First-principles data

PdSi64 (space group P-43m); r2SCAN meta-GGA; E(VB) − E(VB−1): 0.00 eV